Ca4Au3Sn in Pmm2, orthorhombic was studied in r2SCAN meta-GGA, where its reflectivity (450 nm) equals 47 %, its reflectivity (550 nm) equals 48 %, its reflectivity (633 nm) equals 53 % and its reflectivity (650 nm) equals 53 %.